First-principles data

Task: estimate the DSH result for C5H12O4 [I-4].
Answer: calculated smallest direct gap 9.562 eV

Q: What does r2SCAN give for Cd2Al2S2Se3 [P-3m1]?
A: The calculated smallest direct gap is 1.335 eV.

Q: What does HSEsol+SOC give for ZnSnAsSb [Cc]?
A: The calculated smallest direct gap is 0.212 eV.

Q: What does DSH give for ordered Sr0.5Ca0.5O [P4/mmm] (external pressure of 8 GPa)?
A: The calculated smallest direct gap is 6.408 eV.

Task: estimate the LDA result for In3GaTe2SeS [Cm] (+4.5% [001]/[010] shear strain).
Answer: calculated smallest direct gap 0.319 eV

Task: estimate the HSE06 result for InAl3N4 [R3m].
Answer: calculated smallest direct gap 2.474 eV

Task: estimate the AM05+U result for Ca2Ti2SnSiO10 [C2] (+2.25% (010) biaxial strain).
Answer: calculated smallest direct gap 3.108 eV

Q: What does revM06 give for half-Heusler NbRhSn?
A: The calculated smallest direct gap is 3.066 eV.

Q: What does evGW0@r2SCAN give for MgIn2Se2Te2 [C2] (-3.6% (001) biaxial strain)?
A: The calculated smallest direct gap is 2.128 eV.

Q: What does HSE06 give for YScAlN3 [P3m1] (-2% [0001] uniaxial strain)?
A: The calculated smallest direct gap is 2.515 eV.

Task: estimate the PBEsol result for HfGeO4 (hafnium germanate) [I41/amd].
Answer: calculated smallest direct gap 4.184 eV

Q: What does r2SCAN give for ordered Sr0.5Ca0.5O2 [C2] (+3% biaxial strain in (001), no Poisson relaxation)?
A: The calculated smallest direct gap is 3.809 eV.

Q: What does HSE06+D3(BJ) give for Sb4SSeTe4 [Cm]?
A: The calculated smallest direct gap is 0.691 eV and the hole mass (harmonic mean over directions) is 0.254 m_e.

Q: What does HISS+SOC give for a thin (100)-oriented layer of AgZn2GaS4 (thickness ≈ 11 Å, indexed as {110} in the underlying tetragonal cell, O substituted for the outermost S)?
A: The calculated smallest direct gap is 3.622 eV.

Task: estimate the HSE06 result for NaCdP [F-43m].
Answer: calculated smallest direct gap 0.861 eV and hole mass (harmonic mean over directions) 0.170 m_e

Q: What does LDA+SOC give for AlB2As3 [I-4m2] (external pressure of 2.5 GPa)?
A: The calculated smallest direct gap is 0.508 eV.